DFT results

the hexagonal PtV3Zr2 (10-10) surface (P63/mmc) (4.4 Å film) was studied in r2SCAN+SOC, where its D(E) averaged from about 0.2 eV below to about 0.2 eV above EF equals 1.423 states/eV per atom.
Rb3CrF6 (Fm-3m) was studied in r2SCAN+U, where its elastic constant C11 equals 94.2 GPa, its elastic constant C12 equals 12.7 GPa and its elastic constant C44 equals 0.8 GPa.
monoclinic As2Mg3P2Y2 (Pm) was studied in r2SCAN+rVV10, where its bulk elastic modulus equals 68 GPa.
rhombohedral B2CaGeO6 (R-3) was studied in r²SCAN (remark: without LO-TO splitting), where its highest-frequency Γ mode without LO–TO splitting equals 1247 cm-1.
Within r²SCAN, the cubic GaPdPtSc (1 1 1) surface (F-43m) (outermost layer half a layer of Pd, subsurface Sc) is found to have an electron work function of 3.53 eV.
Within r²SCAN, orthorhombic InScZn (Imm2) is found to have a dNN(Zn–In) of 2.64 Å and a dNN(Sc–Zn) of 2.93 Å.
Within r²SCAN, hexagonal Co3Ru3W2 (P-6m2) is found to have a bulk elastic modulus of 267 GPa.
monoclinic Ag5Ga12Zn2 (C2/m) was studied in r²SCAN, where its calculated band gap equals 0.00 eV.
monoclinic NPSr2Zn (P21/m) was studied in r2SCAN shifted to the HSE06 gap, where its long-wavelength index of refraction equals 2.64, its electronic part of the relative permittivity (εel) equals 6.95, its optical constant n at 589 nm equals 3.04, its long-wavelength birefringence equals 0.305, its optical birefringence at 589 nm equals 0.590 and its direct-transition absorption onset at α = 1 × 10⁴ cm⁻¹ equals 2.19 eV.
Neutral antisite lanthanum on the indium sublattice in tetragonal InLaMgZn2 (I-4m2) (25-atom cell, from the pure elements) was studied in DFT-LDA (remark: doubtful: it includes the strain energy of another functional's geometry), where its E_f equals 1.48 eV.
Ta12MoO33 (C2) was studied in r²SCAN (remark: signs depend on the cell's orientation), where its ionic contribution to the electro-optic coefficient r32 equals -0.13 pm/V, its ionic contribution to the electro-optic coefficient r12 equals 0.09 pm/V, its ionic contribution to the electro-optic coefficient r41 equals 0.13 pm/V, its ionic contribution to the electro-optic coefficient r22 equals -0.15 pm/V, its ionic contribution to the electro-optic coefficient r63 equals 0.13 pm/V and its ionic contribution to the electro-optic coefficient r43 equals 0.07 pm/V.
BaGaIrO6 (P312) was studied in r2SCAN shifted to the HSE06 gap, where its calculated absorption onset energy minus bandgap equals 0.00 eV, its direct-transition absorption onset at α = 10 × 10⁴ cm⁻¹ equals 1.56 eV, its coefficient of direct absorption for 589 nm light equals 16 per μm and its ideal solar cell efficiency η (thickness L = 0.5 μm, direct absorption) equals 31.9 %.
Within r2SCAN+rVV10 with HSE06 band edges, the BaTiO3 (100) [Amm2]/As2Te3 (100) [C2/m] heterojunction is found to have a hole barrier from BaTiO3 into As2Te3 of -2.14 eV and an electron barrier from As2Te3 into BaTiO3 of 0.710 eV.
Within r2SCAN+rVV10, Ni3Sn4 (001) [C2/m] on top of MgSe2 (100) [Pa-3] (remark: this method failed a lab check: work of separation) is found to have a W_sep of 0.86 J m-2.
rhombohedral Li3PrS3 (R-3) was studied in r²SCAN, where its shear elastic modulus equals 29 GPa and its Young modulus equals 72 GPa.
Cu2HgSiS4 (Pmn21) (at 300 K) was studied in r²SCAN, where its 50% quantile of the κL-weighted phonon frequency distribution equals 25 cm-1 and its 90% quantile of the κL-weighted phonon frequency distribution equals 68 cm-1.
BaSe3 (P-421m) was studied in r2SCAN+rVV10, where its K/G equals 1.57, its longitudinal sound velocity vL equals 3.50 km s⁻¹, its transverse sound velocity equals 2.05 km s⁻¹, its average acoustic velocity equals 2.28 km s⁻¹, its TD equals 223 K and its minimum lattice thermal conductivity equals 0.46 W/(m K).
trigonal BeSe (P-3m1) was studied in r2SCAN+rVV10 and r2SCAN, where its centre of the most intense infrared absorption band equals 489 cm-1, its integrated IR intensity (strongest peak) equals 657 km/mol, its combined IR intensity of all vibrational modes equals 758 km/mol and its highest polar LO phonon frequency equals 570 cm-1.
KTl2TaS4 (Pmn21) was studied in r2SCAN+rVV10, where its Vzz at the Ta nucleus equals 13.9 ×10²¹ V/m², its quadrupole asymmetry parameter for tantalum equals 0.19, its Ta quadrupolar coupling constant CQ (absolute value) equals 1066 MHz and its highest Ta NQR frequency equals 228 MHz.
Within r2SCAN+SOC, orthorhombic FeMn2Pt5 (Cmmm) is found to have a MAE/V of 6.96 MJ/m³, a magnetocrystalline anisotropy energy of 1.7 meV per magnetic atom, an anisotropy field of 39 T, a hardness parameter κ of 6.54, a theoretical (BH)_max of 41 kJ/m³ and a spin magnetization of 0.45 T.
triclinic CuH3Na (P-1) was studied in r²SCAN, where its average Bader volume of Na equals 11.1 Å3, its average Bader volume of Cu equals 19.1 Å3 and its average Bader volume of H equals 11.8 Å3.
KCuMnCl5 (C2/c) was studied in r2SCAN+U+rVV10, where its Cu magnetic moment equals -0.52 Bohr magnetons and its Mn magnetic moment equals 4.36 Bohr magnetons.
monoclinic AgAlCdTe3 (Cm) was studied in HSE, where its calculated smallest valence-to-conduction band separation at the same k-point equals 1.34 eV and its calculated band gap in the presence of spin-orbit coupling equals 1.21 eV.
orthorhombic CuSbSe (Pmn21) was studied in r²SCAN, where its atomic volume equals 21.4 Å³ per atom.